{"formula": "YTi4Co5", "sg": "P4/mmm", "xc": "r²SCAN", "electric field gradient (EFG) Vzz at yttrium nuclei [×10²¹ V/m²]": -10.8, "η of the EFG at Y": 0.00}
{"formula": "Ba3Ni6V2O8(AsO4)4", "sg": "P1", "xc": "HSE", "calculated band gap Eg [eV]": 4.55}
{"formula": "tetragonal CaRh₂GaGe", "sg": "P4/nmm", "xc": "r²SCAN", "R(450 nm) [%]": 52, "R(550 nm) [%]": 57, "R(633 nm) [%]": 61, "R(650 nm) [%]": 62}
{"formula": "trigonal Zr₃S₅Te", "sg": "P3m1", "case": "-1.5% uniaxial strain along [11-20]", "xc": "LDA", "density of states within about 0.2 eV of the Fermi energy [states/eV per atom]": 0.205, "ΔE vs. the undeformed cell [meV/atom]": 1.815, "stress along the uniaxial loading direction (positive for tension) [GPa]": -1.884}
{"formula": "trigonal MgCdTe₂", "sg": "P3m1", "case": "positive charge carriers (holes)", "xc": "r2SCAN with spin–orbit coupling", "peak relaxation-time-normalized power factor at 300 K with S at least 100 μV K⁻¹ in absolute value [×10¹⁰ W/(m K² s)]": 5.6}
{"formula": "tetragonal Sr₃Fe₂O₄Cl₂", "sg": "I4/mmm", "xc": "r²SCAN", "site-averaged Fe spin moment (incl. induced contributions) [μ_B]": 3.93}
{"formula": "tetragonal SrRuZnP", "sg": "P4/nmm", "xc": "r2SCAN+D3(BJ)-ATM", "volume [Å³/atom]": 21.8}
{"formula": "AlₓGa₁₋ₓN (x = 0.125)/AlₓGa₁₋ₓN (x = 0.6875) heterojunction on GaN(0001)", "xc": "HSE06 with spin–orbit coupling", "remark": "this method failed a lab check: barrier for holes", "valence band offset of Al₀.₁₂₅Ga₀.₈₇₅N with respect to Al₀.₆₈₇₅Ga₀.₃₁₂₅N [eV]": 0.298}
{"formula": "beta-InSe", "sg": "P63/mmc", "case": "-1% biaxial strain in the (0001) plane", "xc": "r2SCAN+D4", "ΔE vs. the undeformed cell [meV/atom]": 1.703, "average in-plane stress (σxx + σyy)/2 (tensile > 0) [GPa]": -0.877}
{"formula": "CaPtGa2", "case": "(010) film, about 10 Å thick", "xc": "LDA", "density of states within about 0.2 eV of the Fermi energy [states/eV per atom]": 0.477}
{"formula": "orthorhombic LaCoRu₂B₂", "sg": "Cmmm", "xc": "r²SCAN", "volume [Å³/atom]": 12.9}
{"formula": "cubic ZrRuZn₄", "sg": "F4̄3m", "xc": "r²SCAN", "volume [Å³/atom]": 14.4}
{"formula": "Zr2P2O", "sg": "C2/m", "case": "-3% biaxial strain in the (100) plane, other dimensions held", "xc": "PET-MAD-S 1.6 (machine-learned potential)", "minimum optical phonon frequency ω_min at the Γ point (imaginary modes negative) [cm⁻¹]": 105.6}
{"formula": "hexagonal VMo₃Se₈", "sg": "P6̄m2", "case": "at 600 K", "xc": "r2SCAN+rVV10", "κL,a [W/(m·K)]": 21, "κ_lat (b axis) [W/(m·K)]": 21, "phonon thermal conductivity parallel to c [W/(m·K)]": 0.67}
{"formula": "6H-cadmium iodide", "sg": "P3m1", "xc": "r2SCAN and r2SCAN+rVV10", "εs": 9.7, "experiment": "CdI2 (phase not stated): static permittivity 5.4 (along c, infrared reflectivity)"}
{"formula": "orthorhombic Ti₂Se", "sg": "Pnma", "xc": "r²SCAN", "average Bader charge of Ti [e]": 0.81, "average Bader charge of Se [e]": -1.62}
{"formula": "mertieite (Pd₈Sb₃)", "xc": "r²SCAN", "interband ε2 at 0.5 eV": 110, "interband ε2 at 0.75 eV": 64, "interband ε2 at 1 eV": 43, "interband ε2 at 1.25 eV": 33, "interband ε2 at 1.5 eV": 24, "interband ε2 at 2 eV": 18}
{"formula": "trigonal AgIrAsO₆", "sg": "P3̄1c", "case": "193Ir Mössbauer spectroscopy", "xc": "r²SCAN", "Ir isomer shift δ (vs. Ir metal) [mm/s]": 0.33}
{"formula": "triclinic LaIrO₅", "sg": "P1̄", "xc": "r²SCAN", "remark": "the magnetic order is undecided", "net magnetization [μ_B/atom]": 0.00}
{"formula": "trigonal Sc₂In₄O₉", "sg": "P3̄c1", "case": "tin on the indium site, site 4d at 1/3 2/3 0.31", "xc": "DD-RSH-CAM", "(+1/0) thermodynamic transition level above the valence band edge [eV]": 5.03, "(+1/0) thermodynamic transition level below the conduction band edge [eV]": 0.02}
{"formula": "tetragonal SnSbTe₂", "sg": "P4/mmm", "xc": "r2SCAN+rVV10", "elastic constant C11 [GPa]": 71.3, "elastic constant C12 [GPa]": 67.6, "elastic constant C13 [GPa]": 14.3, "elastic constant C33 [GPa]": 123, "elastic constant C44 [GPa]": 0.3, "elastic constant C66 [GPa]": 48.2}
{"formula": "tetragonal silicon diselenide (SiSe₂)", "sg": "I4̄2d", "case": "silicon antisite on the selenium site", "xc": "DD-RSH-CAM", "(+2/+1) thermodynamic transition level above the valence band edge [eV]": 0.83, "(+2/+1) thermodynamic transition level below the conduction band edge [eV]": 2.87, "(+1/0) thermodynamic transition level above the valence band edge [eV]": 1.09, "(+1/0) thermodynamic transition level below the conduction band edge [eV]": 2.61, "(0/-1) thermodynamic transition level above the valence band edge [eV]": 2.17, "(0/-1) thermodynamic transition level below the conduction band edge [eV]": 1.53}
{"formula": "orthorhombic Hf₂ZrGaN", "sg": "Cmcm", "xc": "the Boltzmann equation for a metal (r2SCAN, scaled by Ziman's formula, with PBEsol's spin-orbit correction)", "phonon-limited resistivity at 77 K from the Ziman formula (r2SCAN, including any spin-orbit correction) [uOhm cm]": 4.54}
{"formula": "tetragonal IrPtGa₃", "sg": "P4̄c2", "xc": "r²SCAN", "formation enthalpy [eV atom⁻¹]": -0.55}